DFT results

| compound | space group | system | functional | result |
|---|---|---|---|---|
| diindium pentatelluride(II) | - | - | r2SCAN+rVV10 | C44 10.6 GPa; C55 9.5 GPa; C66 12.8 GPa; C15 1.2 GPa; C25 -0.2 GPa; C35 0.0 GPa |
| BiAl5P4 | Pmm2, no. 25 | - | r2SCAN+rVV10 | mass density 3.64 g/cc; energy relative to the most stable decomposition products 45 meV/atom; cohesive energy (E_coh) 4.08 eV per atom; Fermi-level density of states 0.09 per eV per atom |
| Pd2CaGe | Cmcm, no. 63 | - | r2SCAN | hyperbolic spectral bandwidth Δ(ħω) 0.00 eV; mean ε2 over 800–2500 nm (interband only, no Drude term) 26 |
| AlScLu2O6 | C2/m, no. 12 | -1.5% uniaxial strain along [010] | r2SCAN | frequency of the lowest Γ-point optical mode (negative values denote imaginary frequencies) -61.68 cm-1; mean high-frequency relative permittivity 4.160; n_avg (long-wavelength limit, mean over directions) 2.039 |